r²SCAN run on CaCu5-type Cu5Sr finished: phonon cutoff energy = 31 meV
MS1 run on ZrS (space group I41md) finished: calculated band-gap energy = 0.21 eV; vs measured: ZrS (NaCl type, Fm-3m): band gap = 0 eV (a metal, no gap)
r²SCAN run on cubic Co4TiSc (space group F-43m, #216) finished: Curie temp. = 834 K, mean-field transition temperature TMF = 1220 K, Weiss constant θ = 1220 K, spin wave (SW) bandwidth WSW = 881 meV
r²SCAN run on orthorhombic ZnRhSr3 (space group Pmmn, #59) finished: DOS(EF) = 0.60 per eV per atom
r²SCAN + SOC run on BaZnAsF (space group P4/nmm), holes (remark: The undoped crystal's own electrons and holes change the coefficient by 10 μV/K or more up to 10¹⁸ per cm³ at 600 K and up to 10¹⁹ at 900 K, and the second set's often at heavier doping and lower temperature too. Those values, of which some even have their sign reversed, hang on the gap, and on giving electrons and holes the same relaxation time. r2SCAN usually makes a gap too narrow. HSE06 gives these bands a gap of 0.91 eV) finished: (S²σ/τ)_max at T = 300 K subject to abs(S) ≥ 100 μV/K = 7.2 ×10¹⁰ W/(m K² s)
LDA run on CoPtBr6 (space group C2/m), spins ferromagnetic (remark: doubtful: it includes the strain energy of another functional's geometry) finished: formation energy per atom = -0.52 eV atom⁻¹
r²SCAN run on tetragonal AlLiTe2 (space group I-42d, #122) finished: G = 15 GPa, Young's modulus = 38 GPa
r²SCAN run on rhombohedral MoSc12C7 (space group R-3, #148) finished: average volume of scandium atoms by Bader partitioning = 13.4 Å3, average volume of molybdenum atoms by Bader partitioning = 13.0 Å3, average volume of carbon atoms by Bader partitioning = 17.3 Å3
r²SCAN+rVV10 run on monoclinic LaBaCl4 (space group C2/c, #15) finished: real permittivity ε′ at 633 nm = 2.5, optical dielectric constant (imaginary part, 633 nm) = 2.9
r²SCAN+rVV10 run on monoclinic PbAg3Cl8 (space group Cm, #8) finished: mean atoms-in-molecules (AIM) charge on Ag = 0.83 e, mean atoms-in-molecules (AIM) charge on Pb = 1.34 e, mean atoms-in-molecules (AIM) charge on Cl = -0.48 e
r²SCAN run on hexagonal Ag5Sc (space group P-62m, #189) finished: formation energy per atom = -0.10 eV atom⁻¹
r²SCAN run on tetragonal Cu3AsO4 (space group I-42m, #121) finished: resistivity × MFP, worst axis = 125 ×10⁻¹⁶ Ω m²
r²SCAN run on rhombohedral Rh10As4P (space group R-3m, #166) finished: resistivity × MFP, worst axis = 13.0 ×10⁻¹⁶ Ω m²
r²SCAN run on trigonal FeLaN2 (space group P3121, #152) finished: √⟨u²⟩ per Cartesian component for La at 0 K = 0.034 Å, √⟨u²⟩ per Cartesian component for Fe at 0 K = 0.037 Å, √⟨u²⟩ per Cartesian component for N at 0 K = 0.059 Å
MACE-MPA-0 (machine-learned potential) run on tetragonal AuNiPd4 (space group P4/mmm, #123) finished: B0 = 151 GPa
r²SCAN run on trigonal In2Pd3Sc (space group P-3m1, #164) finished: C_abs/V of a small sphere in water (400–700 nm) = 22 μm²/μm³, C_abs/V of a small sphere in water (700–1350 nm) = 6.6 μm²/μm³
r²SCAN run on orthorhombic Mo5B6(131) slab (space group Cmmm, #65) finished: γ_surf = 2.27 J m-2
r²SCAN run on hexagonal Mg3Ag5F12 (space group P-62m, #189) finished: free-carrier plasma frequency = 0.67 eV, root-mean-square Fermi velocity = 0.70 ×10⁵ m/s, ρ·λ = 89.5 ×10⁻¹⁶ Ω m², minimum plasma frequency = 0.40 eV, ħω_p (max) = 1.00 eV, figure of merit ρλ along the optimal transport axis = 40.7 ×10⁻¹⁶ Ω m²
r²SCAN+SOC run on tetragonal Rh2WMg(110) slab (space group P4/mmm, #123), 6.1 Å thick film finished: calculated band-gap energy = 0.00 eV
HSE06 run on amorphous TiO2, interstitial Cl, mean over sites (remark: this method failed its lab check; a learned potential made the glass) finished: ε(0/+1) − Ev = 2.60 eV, Ec − ε(0/+1) = 1.64 eV, ε(-1/0) − Ev = 1.35 eV, Ec − ε(-1/0) = 2.89 eV, ε(-1/+1) − Ev = 1.98 eV, Ec − ε(-1/+1) = 2.26 eV
r²SCAN+rVV10 run on orthorhombic NiAuO5N (space group Pbca, #61) finished: calculated min. direct gap = 1.85 eV
r²SCAN run on Au6GaGe (space group P-1) finished: R(450 nm) = 63 %, R(550 nm) = 66 %, R(633 nm) = 67 %, R(650 nm) = 68 %
HLE16 run on monoclinic Ba6K3SbP2O3 (space group C2/m, #12) finished: calculated minimum direct energy gap = 1.203 eV
r²SCAN+SOC run on tetragonal MoTaN (space group P4/nmm, #129) finished: density of states within about 0.2 eV of the Fermi energy = 0.252 states/eV per atom